DFT results

CsCl-type LuPd in Pm-3m was studied in PBE, where its magnetic moment equals 0.00 μB/formula unit.

Within r²SCAN, orthorhombic Co47Ga16Ta in Fmm2 is found to have a magnetic moment of 78.04 μB/formula unit.

Within DD-r2SCANH, orthorhombic Cu2MnS4Si in Pmn2_1 (remark: other calculations of this phase find no net moment) is found to have a magnetic moment of 5.00 μB/formula unit.

monoclinic BaO6SrTh2 in P2_1/m was studied in r²SCAN, where its magnetic moment equals 0.00 μB/formula unit.

Within r2SCAN+rVV10, CsIn(SeO3)2 in R-3m is found to have a magnetic moment of 0.00 μB/formula unit.

rhombohedral C4Nb3W in R-3m was studied in r2SCAN+rVV10, where its magnetic moment equals 0.00 μB/formula unit.

Within r2SCAN+rVV10, tetragonal BiMoO4 in I-4m2 (remark: the magnetic order is undecided) is found to have a magnetic moment of 0.00 μB/formula unit.

monoclinic osmium disilicide in C2/m was studied in r²SCAN, where its magnetic moment equals 0.00 μB/formula unit.

Within r²SCAN, NbFe4Si2 in P42/mnm is found to have a magnetic moment of 9.29 μB/formula unit.

Within LDA, W2FePt9 in P4/mmm (remark: another spin order may be lower) is found to have a magnetic moment of 2.76 μB/formula unit.

Within PBEsol, cubic Mn3Pb in Fm-3m (remark: not the ground state) is found to have a magnetic moment of 7.17 μB/formula unit.

tetragonal GaGe5Sr10 in I422 was studied in r²SCAN, where its magnetic moment equals 0.84 μB/formula unit.

tetragonal NSiV2 in P4/mmm was studied in PBE (remark: not the ground state), where its magnetic moment equals 0.46 μB/formula unit.

Within HSE06, monoclinic AsBePSi in Cc is found to have a magnetic moment of 0.00 μB/formula unit.

trigonal AgF6NiSc in P-31c was studied in r2SCAN+U, where its magnetic moment equals 2.00 μB/formula unit.

orthorhombic AuNa4O5V in Cmcm was studied in PBE+U (remark: another spin order may be lower), where its magnetic moment equals 1.50 μB/formula unit.

Within r2SCAN+rVV10, tetragonal aluminum orthophosphate in I-4 is found to have a magnetic moment of 0.00 μB/formula unit.

Within r2SCAN+rVV10, cubic tricobalt tetraoxide in Fd-3m is found to have a magnetic moment of 0.00 μB/formula unit.

Within PBE, rhombohedral AuNi3Si6 in R-3m is found to have a magnetic moment of 0.00 μB/formula unit.

Within r²SCAN, orthorhombic Co6MnSc5 in Immm is found to have a magnetic moment of 5.59 μB/formula unit.

Within r²SCAN, hexagonal AsMn2Sb in P-6m2 is found to have a magnetic moment of 6.92 μB/formula unit.

Fe2OS in C2/m was studied in SCAN, where its magnetic moment equals 0.00 μB/formula unit.

Rh6CoPt in Cmmm was studied in PBEsol (remark: another spin order may be lower), where its magnetic moment equals 2.56 μB/formula unit.

Within r2SCAN+rVV10, tetragonal NdTe4Tl in P4/nbm (remark: 4f moments left out) is found to have a magnetic moment of 0.00 μB/formula unit.

Within r²SCAN, tetragonal CoSnZr4 in P4/mcc is found to have a magnetic moment of 0.00 μB/formula unit.

EuRhGe3 in I4mm was studied in rSCAN (remark: other calculations of this phase find no net moment), where its magnetic moment equals 6.78 μB/formula unit.

Sc7SiS5 in Cmcm was studied in r²SCAN, where its magnetic moment equals 0.00 μB/formula unit.

orthorhombic CuO2Pb in Imma was studied in r2SCAN+rVV10, where its magnetic moment equals 0.00 μB/formula unit.

Within HSE06, monoclinic Ge2KO6Sc in C2/c is found to have a magnetic moment of 0.00 μB/formula unit.

rhombohedral Mo3S8Te in R-3m was studied in rev-vdW-DF2 (remark: another spin order may be lower), where its magnetic moment equals 1.81 μB/formula unit.

brucite-type manganous hydroxide was studied in r²SCAN, where its magnetic moment equals 0.00 μB/formula unit.

rhombohedral AuGdSTe in R-3m was studied in MS-B86bl (remark: another spin order may be lower), where its magnetic moment equals 6.99 μB/formula unit.